Computed values

compound & symmetry & functional & D(E) averaged from about 0.2 eV below to about 0.2 eV above E$_{F}$ [states/eV per atom] \\
\hline
ScVGe$_{4}$ & F222 & LDA & 0.454 \\